Computed values

At the PBE level, WN (space group P63/mmc) shows a unit cell volume of 40.97 Å³ and a number of atoms in the cell of 4. At the r²SCAN level, AuAg3 (space group I4/mmm) shows a cell volume (8 atoms) of 138.6 Å³ and a volume per atom of 17.32 Å³. At the EAM (force field) level, NiCu3 (space group P4/mmm) shows a conventional cell volume of 46.80 Å³, a number of formula units Z of 1 and a volume per atom of 11.70 Å³. According to r²SCAN, Li2AlGaI8 (space group C2) has a volume of the conventional unit cell of 990.9 Å³, a number of atoms in the cell of 24 and a volume per atom of 41.29 Å³. At the LDA level, CdCN2 (space group R-3m) shows a cell volume V (hexagonal axes) of 151.1 Å³, a number of atoms in the cell of 12 and a volume per atom of 12.59 Å³. According to r²SCAN, MoNi12Cu3 (space group P4/mmm) has a volume of the unit cell (Z = 1) of 174.9 Å³. According to r²SCAN+U, AgCrF6 (space group P-1) has a cell volume (Z = 1) of 103.2 Å³. According to r²SCAN, Y2PtGa2 (space group C2/m) has a volume of the unit cell of 427.2 Å³ and a number of atoms in the cell of 20. According to MACE-MPA-0 (machine-learned potential), TiCo6Ge6 (space group P6/mmm) has a cell volume (Z = 1) of 170.9 Å³. At the r²SCAN level, La8Ir5Ag (space group I-4) shows a unit-cell volume (Z = 2) of 748.4 Å³. At the PBEsol level, Li4NbCo3O8 (space group R-3m) shows a cell volume V (hexagonal axes) of 428.3 Å³ and a number of atoms in the cell of 48. At the PBE level, palladium thiophosphate (space group P-3m1) shows a unit cell volume of 347.2 Å³ and a number of atoms in the cell of 13. According to SevenNet-0 (machine-learned potential), TaNbS5 (space group I4mm) has a cell volume (Z = 2) of 480.5 Å³. According to PBEsol, In3Sb2As (space group P3m1) has a cell volume (Z = 1) of 194.3 Å³. According to r²SCAN+D3(BJ), HfZrTiS6 (space group Cm) has a volume of the conventional unit cell of 386.1 Å³ and a number of atoms in the cell of 18. At the r²SCAN level, Pt2Bi (space group C2/m) shows a volume of the unit cell of 251.6 Å³ and a number of atoms in the cell of 12. According to r²SCAN, MgGaAlSe2STe (space group P1) has a unit cell volume of 184.8 Å³ and a number of atoms in the cell of 7. According to r²SCAN, Y4TiN5 (space group I4/m) has a volume of the unit cell (Z = 2) of 270.1 Å³. At the PET-OMat-S (machine-learned potential) level, HfWTi2O8 (space group C222) shows a cell volume (Z = 2) of 310.3 Å³. At the r²SCAN level, Pb4BiSbBr2 (space group P-1) shows a unit-cell volume (Z = 2) of 547.7 Å³. According to r²SCANh, SrS (space group F-43m) has a unit cell volume (Z = 4) of 295.0 Å³. According to LDA, CaCuP (space group P63/mmc) has a unit-cell volume (Z = 2) of 104.0 Å³. At the r²SCAN level, Ba7Sr (space group Cmmm) shows a cell volume of 1023 Å³, a number of formula units Z of 2 and a volume per atom of 63.94 Å³. According to PET-MAD-S 1.6 (machine-learned potential), HfTi2N3 (space group P-3m1) has a unit cell volume of 61.69 Å³, a number of formula units Z of 1 and a volume per atom of 10.28 Å³.